Task: estimate the DFT (r2SCAN) result for zircon VGdO4.
Answer: magnetic moment 0.00 μB/formula unit

Task: estimate the DFT (r2SCAN) result for Al4CrHf (Pmma) (remark: other calculations of this phase find no net moment).
Answer: net magnetic moment 1.60 μB/formula unit

Task: estimate the HSEsol result for ReTl2Cl2Br4 (C2/m) (remark: not the ground state).
Answer: magnetic moment 3.00 μB per formula unit

Q: What does HISS give for Al3GaGd (Fmm2) (remark: another spin order may be lower)?
A: The total magnetic moment is 7.24 μB/formula unit.

Q: What does WC give for Mn2NiZn3 (P4/mmm) (remark: another spin order may be lower)?
A: The magnetic moment is 5.60 μB/formula unit.

Task: estimate the DFT-PBE result for TiPt (I41/amd).
Answer: total spin moment 0.00 μB/formula unit

Task: estimate the DFT (r2SCAN) result for LuMoP3O12 (R-3).
Answer: magnetic moment per formula unit 0.00 μB

Task: estimate the PBEsol+SOC result for InFeMn2 (F-43m) (remark: not the ground state).
Answer: magnetic moment per formula unit 8.72 μB